First-principles data

Task: estimate the DFT (r2SCAN) result for ordered Zr2.5Ti0.5Pd2 (P4/mmm).
Answer: distance to the convex hull 85 meV/atom, crystal binding energy relative to isolated atoms 5.43 eV atom⁻¹, density of states at the Fermi energy 0.86 per eV per atom, γ_bare 10.10 mJ/(mol K²) and ρ 8.18 g/cm3

Task: estimate the r2SCAN, harmonic result for Mn7Co2N9 (C2/m).
Answer: first phonon band gap edge ratio from r2SCAN (upper/lower, 1 when there is no gap) 1, r2SCAN ZPE 60.1 meV/atom, harmonic vibrational entropy at 298 K from r2SCAN 331 J/(mol K) and volumetric heat capacity at 298 K in the harmonic approximation (r2SCAN) 3.79 MJ/(m³·K)

Task: estimate the DFT (r2SCAN) result for ThTi2O6 (thorium titanate) (C2/c).
Answer: Cv (T = 50 K) 24.3 J/(mol K), Cv (T = 100 K) 64.8 J/(mol K), Cv (T = 200 K) 133.2 J/(mol K), Cv (T = 298 K) 170.1 J/(mol K), Cv (T = 600 K) 207.9 J/(mol K) and Cv (T = 1000 K) 217.8 J/(mol K)

Task: estimate the PBEsol+DMFT result for Ir9FeCr2 (P-3m1).
Answer: Sommerfeld coefficient γ 58.87 mJ/(mol K²)

Task: estimate the PBEsol+DMFT result for GaNi6Co (P4/mmm).
Answer: Sommerfeld coefficient γ 122.16 mJ/(mol K²)

Task: estimate the DFT (r2SCAN) result for Al5TaTi2 (I4/mmm).
Answer: distance to the convex hull 60 meV/atom, crystal binding energy relative to isolated atoms 4.79 eV atom⁻¹, density of states at the Fermi energy 0.58 per eV per atom, γ_bare 10.96 mJ/(mol K²), ρ 5.40 g/cm3 and formation energy per atom including spin-orbit coupling -0.373 eV atom⁻¹

Q: What does r2SCAN+rVV10 give for TiNb2Se2S4 (R3m)?
A: The distance to the convex hull is 78 meV/atom, the crystal binding energy relative to isolated atoms is 5.21 eV atom⁻¹, the density of states at the Fermi energy is 0.33 per eV per atom, the γ_bare is 6.93 mJ/(mol K²) and the ρ is 4.65 g/cm3.

Q: What does r2SCAN+rVV10 give for Ca3Sr2Sb3 (P63/mcm)?
A: The distance to the convex hull is 27 meV/atom, the crystal binding energy relative to isolated atoms is 3.54 eV atom⁻¹, the density of states at the Fermi energy is 0.12 per eV per atom, the γ_bare is 2.32 mJ/(mol K²), the ρ is 4.12 g/cm3 and the formation energy per atom including spin-orbit coupling is -1.180 eV atom⁻¹.

Task: estimate the r2SCAN, harmonic, at constant volume result for PdGe2 (Pnnm).
Answer: molar heat capacity at constant volume at 298 K (harmonic, r²SCAN) 71.4 J/(mol K)

Q: What does PBEsol+DMFT give for GaCo3 (Pm-3m) (-1% (001) biaxial strain)?
A: The Sommerfeld coefficient γ is 46.68 mJ/(mol K²).

Task: estimate the r2SCAN+U result for AgCuPtO4 (Imma).
Answer: distance to the convex hull 25 meV/atom, density of states at the Fermi energy 0.30 per eV per atom, γ_bare 4.90 mJ/(mol K²), ρ 8.39 g/cm3 and formation energy per atom including spin-orbit coupling -0.615 eV atom⁻¹

Task: estimate the r2SCAN+rVV10 result for a-SiC0.493 (2.599 g/cc) (remark: a learned potential made the glass).
Answer: vibrational entropy at 300 K 1.70 k_B per atom and zero-point energy (ZPE) 83.8 meV/atom

Task: estimate the PET-OMat, harmonic, on a structure that the potential relaxed and DFT didn't result for Ba2CuCoN2 (P21/c).
Answer: upper edge divided by lower edge of the lowest-frequency gap in the phonon spectrum computed with a machine-learning force field (1 without a gap) 1.06, vibrational zero-point energy calculated with a machine learning force field 43.5 meV/atom and MLIP vibrational entropy S_vib at 298 K 196.2 J/(mol K)

Q: What does r2SCAN+U give for Cr3CoY4O12 (P-1)?
A: The entropy of lattice vibrations at 50 K is 12 J/(mol K), the entropy of lattice vibrations at 100 K is 64 J/(mol K), the entropy of lattice vibrations at 200 K is 206 J/(mol K), the entropy of lattice vibrations at 298 K is 340 J/(mol K), the entropy of lattice vibrations at 600 K is 638 J/(mol K) and the entropy of lattice vibrations at 1000 K is 882 J/(mol K).

Task: estimate the DFT (r2SCAN) result for SrYPd2 (P4/mmm).
Answer: distance to the convex hull 19 meV/atom, crystal binding energy relative to isolated atoms 4.28 eV atom⁻¹, density of states at the Fermi energy 0.55 per eV per atom, γ_bare 5.16 mJ/(mol K²) and ρ 6.87 g/cm3

Task: estimate the PBEsol+DMFT at 600 K with a fixed double counting result for Mo2Zr2C3 (C2/m).
Answer: relative DMFT spectral weight of the magnetic ions at the poorer gap edge (taken as 0 for no gap or a gap set by a wide band) 0.00 % and electronic heat capacity coefficient by DMFT 8.638 mJ/(mol K²)

Q: What does DFT (r2SCAN) give for AlPd3Sc2 (P-3m1)?
A: The distance to the convex hull is 14 meV/atom, the crystal binding energy relative to isolated atoms is 4.92 eV atom⁻¹, the density of states at the Fermi energy is 0.54 per eV per atom, the γ_bare is 7.68 mJ/(mol K²) and the ρ is 7.27 g/cm3.

Task: estimate the r2SCAN+rVV10 result for ordered In0.5Al0.5Sb (I-42d).
Answer: equilibrium volume at 300 K 31.87 Å³ per atom, crystal density (300 K) 5.02 g/cm3, static bulk modulus B0 52 GPa, bulk modulus B at 0 K 51 GPa, bulk modulus B at 300 K 51 GPa and Cp at 300 K 47.0 J/(mol K)

Q: What does PBEsol+DMFT give for Co2Pd2Ni3 (R3m)?
A: The Sommerfeld coefficient γ is 147.00 mJ/(mol K²).

Task: estimate the DFT (PBEsol) result for Sn2SrAs2 (R-3m).
Answer: lowest zone-centre optic mode frequency (negative when imaginary) 64.08 1/cm, orientation-averaged linear thermal expansion coefficient αL(300 K) 13.06 ppm/°C, mode-averaged Grüneisen parameter at T = 300 K 1.228, Cp (300 K) 122.90 J/(mol K) and entropy S at T = 298.15 K 209.30 J/(mol K)

Task: estimate the DFT (r2SCAN) result for Pd2Co (Immm).
Answer: Cv (T = 50 K) 21.3 J/(mol K), Cv (T = 100 K) 49.8 J/(mol K), Cv (T = 200 K) 66.9 J/(mol K), Cv (T = 298 K) 71.1 J/(mol K), Cv (T = 600 K) 73.8 J/(mol K) and Cv (T = 1000 K) 74.4 J/(mol K)

Task: estimate the DFT (r2SCAN) result for CoNi2As4 (C2/m).
Answer: distance to the convex hull 69 meV/atom, crystal binding energy relative to isolated atoms 3.87 eV atom⁻¹, density of states at the Fermi energy 0.39 per eV per atom, γ_bare 6.51 mJ/(mol K²) and ρ 7.62 g/cm3

Task: estimate the DFT (r2SCAN) result for AlCa4Si3 (Pmm2).
Answer: distance to the convex hull 11 meV/atom, crystal binding energy relative to isolated atoms 3.78 eV atom⁻¹, density of states at the Fermi energy 0.22 per eV per atom, γ_bare 4.16 mJ/(mol K²) and ρ 2.27 g/cm3

Task: estimate the DFT (r2SCAN) result for AuPt2Te3 (P-3m1).
Answer: distance to the convex hull 64 meV/atom, crystal binding energy relative to isolated atoms 3.89 eV atom⁻¹, density of states at the Fermi energy 0.36 per eV per atom, γ_bare 5.04 mJ/(mol K²), ρ 11.33 g/cm3 and formation energy per atom including spin-orbit coupling -0.255 eV atom⁻¹

Task: estimate the DFT (r2SCAN) result for Pd5In3 with 10 of 20 Pd atoms replaced by Au and 1 of 12 In atoms by Sn.
Answer: volume change on formation from the elements -10.7 %, formation energy -0.388 eV/atom and E(compound) − E(competing phases) 0.0101 eV/atom

Q: What does DFT (r2SCAN) give for SnIr6La12 (Im-3)?
A: The distance to the convex hull is 65 meV/atom, the crystal binding energy relative to isolated atoms is 5.59 eV atom⁻¹, the density of states at the Fermi energy is 0.49 per eV per atom, the γ_bare is 21.7 mJ/(mol K²), the ρ is 8.58 g/cm3 and the formation energy per atom including spin-orbit coupling is -0.661 eV atom⁻¹.

Q: What does DFT (r2SCAN) give for AuFeY4 (C2/c)?
A: The distance to the convex hull is 125 meV/atom, the crystal binding energy relative to isolated atoms is 4.33 eV atom⁻¹, the density of states at the Fermi energy is 0.74 per eV per atom, the γ_bare is 10.44 mJ/(mol K²), the ρ is 6.34 g/cm3 and the formation energy per atom including spin-orbit coupling is -0.248 eV atom⁻¹.

Q: What does DFT (r2SCAN) give for SrPd3Ge2 (Imma)?
A: The distance to the convex hull is 11 meV/atom, the crystal binding energy relative to isolated atoms is 4.33 eV atom⁻¹, the density of states at the Fermi energy is 0.41 per eV per atom, the γ_bare is 5.82 mJ/(mol K²) and the ρ is 8.18 g/cm3.

Q: What does PBEsol+DMFT give for Ti3VS3Se5 (P3m1)?
A: The Sommerfeld coefficient γ is 17.14 mJ/(mol K²).

Task: estimate the DFT (r2SCAN) result for SmRhSn (P-62m).
Answer: specific heat c at T = 300 K 0.204 J g⁻¹ K⁻¹ and electronic specific heat Cel 1.5 J/(mol K)

Task: estimate the r2SCAN+rVV10 result for amorphous niobium silicon lanthanum oxide (Si/(Nb+Si+La) = 0.24, La/(Nb+Si+La) = 0.13) (remark: a learned potential made the glass).
Answer: vibrational entropy at 300 K 2.29 k_B per atom and zero-point energy (ZPE) 77.0 meV/atom

Q: What does DFT (PBEsol) give for Sn2CdBeP4 (I-4)?
A: The lowest zone-centre optic mode frequency (negative when imaginary) is 76.13 1/cm, the orientation-averaged linear thermal expansion coefficient αL(300 K) is 4.667 ppm/°C, the mode-averaged Grüneisen parameter at T = 300 K is 0.616, the Cp (300 K) is 173.60 J/(mol K) and the entropy S at T = 298.15 K is 223.28 J/(mol K).